Computed values

According to r²SCAN+rVV10, Li2Mg4BiSbTe2 [Cm] has a crystal density of 4.07 g/cm3, a formation energy ΔEcp relative to the most competing phases of 24 meV/atom and an energy of cohesion of 2.84 eV per atom.
At the DFT (r2SCAN) level, Cr2NiRh2 [C2/m] shows a volume-normalised absorption cross-section of a small spherical particle in water over 400–700 nm of 9.1 μm²/μm³ and a volume-normalised absorption cross-section of a small spherical particle in water over 700–1350 nm of 2.3 μm²/μm³.
At the DFT (r2SCAN) level, Ti6Sn2C [Fm-3m] shows a number of 3d electrons per titanium atom in filled states of 2.9, an EF-referenced center of mass of the occupied Ti 3d partial DOS of -1.59 eV, a number of 5s electrons per tin atom in filled states of 1.4, an EF-referenced center of mass of the occupied Sn 5s partial DOS of -8.41 eV, a number of 5p electrons per tin atom in filled states of 3.3 and an EF-referenced center of mass of the occupied Sn 5p partial DOS of -3.16 eV.
According to DFT (r2SCAN), LaPtZn [Pnma] has a ΔHf of -0.97 eV per atom.
At the DFT (r2SCAN) level, Er3AlC [Pm-3m] shows a D(EF) of 0.094 per eV per atom.
At the hybrid DFT (HSE06) level, PdTl2F6 [Fm-3m] (-1.5% uniaxial deformation along [110]) shows a calculated band gap of 3.03 eV.
At the DFT (LDA) level, HfZrAl [P63/mmc] shows a DOS near EF (about ±0.2 eV) of 0.879 states/eV per atom.
At the TASK level, beta-gallium(II) sulfide [P63/mmc] shows a calculated Eg^dir − Eg (TASK) of 0.49 eV.
At the DFT (r2SCAN) level, HoB12 (holmium dodecaboride) [Fm-3m] shows a CIELAB lightness L* of 63, a colour parameter a* of -2, a CIELAB b* of -5 and a C*ab of 6.
At the r²SCAN with HSE06 band edges level, F on O's site in Zr3TiO8 [I-42m] (site 8i at 0.21 0.21 0.16) (remark: further charges may be stable) shows a transition level ε(1+/0) measured down from the CBM of 0.98 eV.
At the r²SCAN+rVV10 level, VOSe [P3m1] shows a plasma frequency ωp of 2.65 eV, a root-mean-square Fermi velocity of 2.49 ×10⁵ m/s, a figure of merit ρ0λ of 25.6 ×10⁻¹⁶ Ω m², a smallest principal plasma frequency of 0.94 eV, a plasma frequency along the direction where it is highest of 3.17 eV and a resistivity–mean free path product along the best axis of 20.5 ×10⁻¹⁶ Ω m².
According to DFT (r2SCAN), Y3O4Cl [Cmcm] (at 300 K) has a median phonon mean free path for heat conduction of 6.6 nm, a median group speed of heat-conducting phonon modes of 2.7 km/s and a median relaxation time τ of the heat carriers of 2.7 ps.
At the DFT (r2SCAN) level, Ba3Al5 [P63/mmc] shows a bulk resistivity at room temperature of 130.0 μΩ·cm.
At the r²SCAN+U level, YMn2AlO2(BO3)2 [Pc] shows a number of 4d electrons per yttrium atom in filled states of 1.2, an occupied Y 4d band center relative to the valence band maximum of -4.51 eV, a number of 3d electrons per manganese atom in filled states of 5.2, an occupied Mn 3d band center relative to the valence band maximum of -2.52 eV, a number of 3p electrons per aluminum atom in filled states of 0.7 and an occupied Al 3p band center relative to the valence band maximum of -5.31 eV.
At the PET-OMat-S (machine-learned potential) level, HgAl4Sb4S [R3m] shows a softest optical mode frequency at q = 0 (negative if unstable) of 22.09 cm^-1.
According to r²SCAN+U+rVV10, TlCdMnBr5 [C2/c] has a calculated band gap of 3.27 eV.